First-principles data

compound & space group & method & result \\
\hline
CsTiOSe & Pmm2 & DFT (LDA) & volume of the unit cell 99.80 Å³; number of formula units Z 1 \\
niobium pentoxide & Cm & DFT-r2SCAN & volume of the unit cell 538.8 Å³; number of atoms in the cell 42 \\
TiWC & P3m1 & DFT-PBEsol & unit cell volume 36.93 Å³; number of formula units Z 1 \\
Sc$_{3}$ZnN & R$\bar{3}$c & DFT-PBEsol & cell volume V (hexagonal axes) 491.7 Å³; number of atoms in the cell 30 \\